DFT results

Task: estimate the r2SCAN result for CrCo$_{5}$ in C2/m.
Answer: electronic density of states near the Fermi level (within about 0.2 eV) 0.804 states/eV per atom, spin polarisation of the electronic states near the Fermi level -26.44 % and largest atomic spin magnetic moment 1.827 μ_B

Task: estimate the PBEsol+SOC result for uranium disilicide in I4$_{1}$/amd.
Answer: electronic density of states near the Fermi level (within about 0.4 eV) 1.747 states/eV per atom